DFT results

TiTa4B6 in Cmmm by r2SCAN → total spin moment 0.00 μB/formula unit
tetragonal NaTmTl4Pb2 in No. 139 by r2SCAN (remark: 4f moments left out) → total spin moment 0.00 μB/formula unit
rhombohedral ArBiCl3 in No. 160 by r²SCAN+rVV10 → total spin moment 0.00 μB/formula unit
monoclinic AuTaO4 in No. 15 by r²SCAN+rVV10 → total spin moment 0.00 μB/formula unit
hexagonal TiMoN2 in No. 194 by r2SCAN → total spin moment 0.00 μB/formula unit
monoclinic IrGaGe in No. 8 by r2SCAN → total spin moment 0.00 μB/formula unit
monoclinic FePt3Al in No. 15 by r2SCAN → total spin moment 3.87 μB/formula unit
orthorhombic manganese dioxide (MnO2) in No. 58 by LDA → total spin moment 0.00 μB/formula unit
Ba8Mn3Os4WO24 in R-3m by r²SCAN+U (remark: the magnetic order is undecided) → total spin moment 0.00 μB/formula unit
tetragonal CsCo2(PO4)2 in No. 82 by r2SCAN → total spin moment 0.00 μB/formula unit
tetragonal CaRh2Ge2 in No. 139 by r2SCAN → total spin moment 0.00 μB/formula unit
monoclinic Cu3GeO4 in No. 12 by HSE06 (remark: the magnetic order is undecided) → total spin moment 1.00 μB/formula unit